Calculated properties

Na3AsS4 (space group I-42m) was studied in r2SCAN, where its cell volume V (16 atoms) equals 427.2 Å³.

Within PBEsol, ZnCa5O6 (space group C2/m) is found to have a cell volume of 308.9 Å³ and a number of formula units Z of 2.

Bi7CoO6(BO3)4 (space group P1) was studied in r²SCAN+rVV10, where its volume of the unit cell (Z = 1) equals 447.0 Å³ and its volume per atom equals 14.90 Å³.

Within r²SCAN+rVV10, C10H16N10OS2 (space group P-1) is found to have a cell volume V (Z = 2) of 780.8 Å³.

SrMgCdSbBi (space group Cm) was studied in r2SCAN, where its conventional cell volume equals 313.6 Å³, its number of atoms in the cell equals 10 and its volume per atom equals 31.36 Å³.

Within LDA, S (space group C2) (remark: doubtful: it relaxed to a cell whose proportions differ from the given one's by over 8%) is found to have a unit cell volume of 124.4 Å³ and a number of atoms in the cell of 6.

Within HSE06, AgCu7 (space group P4/mmm) is found to have a volume of the conventional unit cell of 102.0 Å³ and a number of formula units Z of 1.

Ca3Sn (space group P63/m) was studied in r²SCAN+D3(BJ), where its cell volume V equals 245.4 Å³, its number of atoms in the cell equals 8 and its volume per atom equals 30.68 Å³.